Computed values

r2SCAN with HSE06 band edges run on BaLa2PtO5 (P4/mbm), N on O's site, site 8k at 0.36 0.86 0.25 finished: ZPL of the conduction-band-to-defect transition (initial charge state 0) = 2.25 eV, dFC (electron capture, initial charge state 0) = 0.76 eV, mean phonon energy ħω for electron capture at q = 0 = 58 meV, lower bound on the HR factor for electron capture at charge 0 = 13.2, classical barrier for nonradiative electron capture in the 0 charge state = 0.73 eV, luminescence band maximum for radiative capture of an electron by the defect with charge 0 = 1.49 eV
r2SCAN+U run on In2MnF8 (C2/m), T = 300 K finished: median velocity of phonons carrying heat along the best-conducting direction = 2.1 km/s, median relaxation time τ of the heat carriers in the direction of maximum thermal conductivity = 2.8 ps
r²SCAN run on ZrScAs2 (P4/mmm) finished: product of resistivity and electron mean free path along the least favourable axis = 15.9 ×10⁻¹⁶ Ω m²
r²SCAN run on CrMo4Ta5 (P4/mmm) finished: D(EF) with spin-orbit interaction = 0.67 per eV per atom
r2SCAN with HSE06 band edges run on K-phase YSiO2N (C2/c), antisite nitrogen on the silicon sublattice, 8f site at (0.22, 0.46, 0.12), most favorable growth conditions for the defect (remark: further charges may be stable; By its imaginary polar vibration the perfect crystal would distort at 0 K, and these numbers are for the undistorted form) finished: formation energy ΔEf with the Fermi level at the center of the bandgap = 7.19 eV
r2SCAN+U run on CoYTeO6 (P-31c), T = 300 K finished: κL along a = 16 W/(m·K), κph ∥ b = 16 W/(m·K), κL along c = 11 W/(m·K)
r²SCAN run on AgYSeS (P21) finished: density of states effective mass for electrons = 0.46 m_0, Nc at room temperature = 7.9e+18 per cm³, gap to the next-higher conduction band = 0.22 eV, hole effective mass mp* = 0.62 m_0, mh* (DOS) = 0.60 m_0, Nv at room temperature = 1.2e+19 per cm³
r2SCAN with HSE06 band edges run on SnCdLi2S4 (Pmn21), antisite lithium on the tin sublattice, in the growth limit that most favours this defect finished: E_f(q = +3, EF = E_VBM) = -1.08 eV, E_f(q = +2, EF = E_VBM) = 0.09 eV, E_f(q = +1, EF = E_VBM) = 0.91 eV, E_f(q = 0, EF = E_VBM) = 2.78 eV, E_f(q = -1, EF = E_VBM) = 4.04 eV, E_f(q = -2, EF = E_VBM) = 6.51 eV
r2SCAN+rVV10 run on In2Y2SeS3 (P3m1) finished: principal component of the electric field gradient at the selenium site = 4.35 ×10²¹ V/m², EFG asymmetry (Se) = 0.00
r²SCAN run on CrWTa5C5 (Cm) finished: formation energy from the elements = -0.46 eV/atom
r²SCAN run on Ga3Ir4Ni (I4/mmm) finished: D(EF) with spin-orbit interaction = 0.31 per eV per atom
HSE06 run on AuY2 (Pnma), palladium-on-gold substitution, 1 out of 8 (remark: doubtful: it includes the strain energy of another functional's geometry) finished: energy of substitution = -0.01 eV